DFT results

formula	symmetry	system	functional	remark	result
rutile GeO2	P4_2/mnm	Nb substitutional on Ge (Nb_Ge), 1/8 substitution	DFT-r2SCAN	-	a 4.451 Å; lattice parameter c 2.926 Å; average distance from the dopant site to its 6 nearest neighbors 2.008 Å; relative change in mean atomic volume 3.821 %
orthorhombic FeSO4·2H2O	Pccn	-	r2SCAN+U	-	maximum local spin magnetic moment μ_spin within a sphere 3.49 μ_B; splitting between spin-up and spin-down bands averaged over the top 1 eV of filled states 0.002 eV; average spin splitting in the lowest 1 eV of unoccupied states 0.003 eV; energy difference E_non-AM − E_AM between the most stable non-altermagnetic and altermagnetic orders 0.1 meV per magnetic atom
cubic AgPtTi6	Pm-3	-	optB88-vdW	-	E_f -0.3 eV per atom
Bi(0001) on SrO(001) (rock salt structure)	-	-	r2SCAN+rVV10	this method failed a lab check: a work of adhesion's change between two substrates	work of separation 0.39 J/m^2; work of adhesion W_ad (at most 2γ_metal) 0.39 J/m^2
monoclinic Ga2InN3	Cc	hole carriers	r2SCAN with spin–orbit coupling	The undoped crystal's own electrons and holes change the coefficient by 10 μV/K or more up to 10¹⁸ per cm³ at 900 K, and the second set's often at heavier doping and lower temperature too. Those values hang on the gap, and on giving electrons and holes the same relaxation time. r2SCAN usually makes a gap too narrow. HSE06 gives these bands a gap of 1.92 eV	Seebeck coefficient α for a doping density of 1e+18/cm³ at 600 K 721 uV/K; Seebeck coefficient α for a doping density of 1e+19/cm³ at 600 K 523 uV/K; Seebeck coefficient α for a doping density of 1e+20/cm³ at 600 K 327 uV/K; Seebeck coefficient α for a doping density of 1e+21/cm³ at 600 K 147 uV/K
monoclinic C35H27N3O2	C2	-	r2SCAN+rVV10 shifted to the HSE06 gap	-	refractive index for 589 nm light polarised at an angle of 18° to the a-axis 1.77; 589 nm refractive index for polarization 59° off the c-axis 1.84; real part of the refractive index for E ∥ b at 589 nm 1.88
rock-salt CdS	Fm-3m	-	DFT-r2SCAN	-	dimensionless Fröhlich hole–LO-phonon coupling strength 1.6; Fröhlich α for electrons 0.92
trigonal Ga2In4Se5S	P3m1	+2.4% axial strain in the [1-100] direction	B3PW91	-	calculated bandgap 1.3 eV
orthorhombic InZn2Mg	Amm2	-	DFT-r2SCAN	-	calculated bandgap 0.0 eV
(010) orthorhombic Sn2Lu surface	Cmcm	Lu termination above Sn	DFT-r2SCAN	-	work function Φ 3.1 eV
orthorhombic Y4C2F	Imma	temperature: 300	Boltzmann equation in PET-MAD, on a structure that the potential relaxed and DFT didn't	-	average phonon linewidth-to-frequency ratio at 300 K from the Boltzmann transport equation with a machine-learned interatomic potential 9.93 %
BaMgSe2	Pnma	-	r2SCAN+rVV10 shifted to the HSE06 gap	-	RI at 589 nm (along a) 2.44; real part of the refractive index for E ∥ b at 589 nm 2.40; index of refraction along c at a wavelength of 589 nm 2.40
orthorhombic Cu2Sr3O5	Immm	-	PBEsol+DMFT	doubtful: the run may have ended in a false, metastable or unconverged electronic or spin state	maximum dynamically screened moment of a d shell in the paramagnetic state 0.462 μ_B; largest instantaneous d-electron local moment 0.844 μ_B; mass enhancement m*/m 4.013
Tl3Mg2SnCl9	P-3m1	-	DFT-HSE06	-	calculated direct gap E_g^dir 3.95 eV; bandgap calculated with spin–orbit coupling (SOC) 3.57 eV; calculated lowest direct energy gap with spin–orbit effects 3.63 eV
hexagonal Sn3Sc5	P6_3/mcm	-	DFT-r2SCAN	-	E_f -0.7 eV per atom
cubic In6PtGe2O9	Fm-3m	-	DFT-r2SCAN	-	mean Pt Bader volume 27.3 Å^3; mean In Bader volume 16.2 Å^3; mean Ge Bader volume 7.7 Å^3; mean O Bader volume 13.1 Å^3